crystal  symmetry  method  result
HgZrF6  Fm-3m, No. 225  r2SCAN shifted to the HSE06 gap  direct absorption onset at α = 10 μm⁻¹ 6.59 eV; direct optical absorption coefficient α at λ = 589 nm 0.00 per μm; ideal PCE at 0.5 μm absorber thickness (direct transitions only) 0.0 %
Rb2KLuCl6  Fm-3m  r2SCAN+rVV10 shifted to the HSE06 gap  direct absorption onset at α = 10 μm⁻¹ 6.97 eV; direct optical absorption coefficient α at λ = 589 nm 0.00 per μm; ideal PCE at 0.5 μm absorber thickness (direct transitions only) 0.0 %
Fr2SeBr6  Fm-3m, No. 225  r2SCAN+rVV10 shifted to the HSE06 gap  direct absorption onset at α = 10 μm⁻¹ 2.88 eV; direct optical absorption coefficient α at λ = 589 nm 0.00 per μm; ideal PCE at 0.5 μm absorber thickness (direct transitions only) 6.1 %
MgCoCr4O8  I-4m2, No. 119  r2SCAN+U shifted to the HSE06 gap  direct absorption onset at α = 10 μm⁻¹ 4.76 eV; direct optical absorption coefficient α at λ = 589 nm 0.00 per μm; ideal PCE at 0.5 μm absorber thickness (direct transitions only) 0.0 %
fluorite PuO2  -  r2SCAN shifted to the HSE06 gap  direct absorption onset at α = 10 μm⁻¹ 3.41 eV; direct optical absorption coefficient α at λ = 589 nm 0.00 per μm; ideal PCE at 0.5 μm absorber thickness (direct transitions only) 1.9 %
cubic N2O4  Im-3  r2SCAN+rVV10 shifted to the HSE06 gap  direct absorption onset at α = 10 μm⁻¹ 5.59 eV; direct optical absorption coefficient α at λ = 589 nm 0.00 per μm; ideal PCE at 0.5 μm absorber thickness (direct transitions only) 0.0 %
Cd3Al2Si3O12 garnet  -  r2SCAN shifted to the HSE06 gap  direct absorption onset at α = 10 μm⁻¹ 6.33 eV; direct optical absorption coefficient α at λ = 589 nm 0.00 per μm; ideal PCE at 0.5 μm absorber thickness (direct transitions only) 0.0 %
LiAgPuO4  Imma, No. 74  r2SCAN shifted to the HSE06 gap  direct absorption onset at α = 10 μm⁻¹ 1.92 eV; ideal PCE at 0.5 μm absorber thickness (direct transitions only) 25.7 %
pyrochlore La2Hf2O7  -  r2SCAN shifted to the HSE06 gap  direct absorption onset at α = 10 μm⁻¹ 6.62 eV; direct optical absorption coefficient α at λ = 589 nm 0.00 per μm; ideal PCE at 0.5 μm absorber thickness (direct transitions only) 0.0 %